PET-OMat-S (machine-learned potential) run on V3MnO8 in Cm, monoclinic finished: unit cell volume = 291.6 Å³, number of atoms in the cell = 24
r2SCAN run on HfTi3N in Pm-3m finished: unit cell volume = 75.30 Å³, number of formula units Z = 1
r2SCAN+U run on LiY5Mo2O12 in Cm finished: unit cell volume = 507.6 Å³, number of atoms in the cell = 40
r2SCAN run on Lu3PBi2 in P-3m1 finished: unit cell volume (6 atoms) = 159.7 Å³, volume per atom = 26.61 Å³
r2SCAN run on HfPtSi in F-43m, cubic finished: unit cell volume = 223.9 Å³, number of formula units Z = 4
r2SCAN run on KHfF5 in P-1 finished: unit cell volume (Z = 2) = 218.3 Å³
HSE06 run on RbAg2SbS4 in P3221 finished: unit cell volume (Z = 3) = 657.1 Å³
r2SCAN run on Pb(OH)3 in P1, triclinic finished: unit cell volume (Z = 2) = 145.7 Å³
r2SCAN+rVV10 run on AgGaCl4 (silver tetrachlorogallate) in P21/c, monoclinic finished: unit cell volume = 604.1 Å³, number of formula units Z = 4, volume per atom = 25.17 Å³
r2SCAN-L run on Hf3Zn2In in P4/mmm, tetragonal finished: unit cell volume = 114.1 Å³, number of atoms in the cell = 6
r2SCAN run on BiVO4 in C2 finished: unit cell volume = 185.4 Å³, number of atoms in the cell = 12
HSE06 run on CdHgS2 in P4/mmm, tetragonal finished: unit cell volume = 82.70 Å³, number of formula units Z = 1
PBEsol run on Sn2CGe in R3m finished: unit cell volume (hexagonal axes) = 261.3 Å³, number of formula units Z = 3
PBEsol run on BaEr2CuO5 (Er-211) in Immm, orthorhombic finished: unit cell volume (Z = 2) = 238.6 Å³
r2SCANh run on AgRhO3 in P-1, triclinic finished: unit cell volume = 126.2 Å³, number of atoms in the cell = 10, volume per atom = 12.62 Å³
rVV10 run on ZrMoSe3Te in P3m1 finished: unit cell volume = 147.8 Å³, number of formula units Z = 1
r2SCAN+U run on cubic double perovskite strontium nickel tungstate finished: unit cell volume (40 atoms) = 492.8 Å³
PBE run on zinc blende aluminium arsenide in F-43m, cubic finished: unit cell volume = 188.4 Å³, number of atoms in the cell = 8
LDA run on epsilon-gallium monotelluride finished: unit cell volume = 234.7 Å³, number of atoms in the cell = 8, volume per atom = 29.34 Å³
PET-OMAD-S (machine-learned potential) run on In5Ga3P8 in R3m finished: unit cell volume (hexagonal axes) = 1124 Å³, number of formula units Z = 3, volume per atom = 23.42 Å³
RPBE run on fluorite-type CoSi2 in Fm-3m finished: unit cell volume (Z = 4) = 156.1 Å³, volume per atom = 13.01 Å³
HSE06 run on MgCrO4 (magnesium chromate(VI)) in Cmcm, orthorhombic finished: unit cell volume = 292.8 Å³, number of formula units Z = 4
r2SCAN run on Ga2Al3O8 in C2/m, monoclinic finished: unit cell volume = 252.6 Å³, number of atoms in the cell = 26
PBE run on Sc2PdPt3Al2 in Pn-3m finished: unit cell volume (16 atoms) = 260.6 Å³